First-principles data

At the rVV10 level, orthorhombic Si2C3 [Imma, no. 74] shows a cell volume V (Z = 4) of 229.9 Å³.